Calculated properties

rhombohedral Na3Au3Sb2 in No. 166 was studied in DFT (r2SCAN), where its unit cell volume (hexagonal axes, Z = 3) equals 603.4 Å³.
TiWC in Cm was studied in DFT-PBEsol, where its unit cell volume (18 atoms) equals 221.6 Å³ and its volume per atom equals 12.31 Å³.